Simulation summary

formula; space group; case; method; migration barrier for interstitial Cu along the easiest path, by HSE06 [eV]
In₂Mg₉O₁₂; C2/m; ion: Cu, by: interstitial, directions: 1; a search for hops corrected in HSE06 (with a learned potential, which alone relaxed some or all structures); 3.02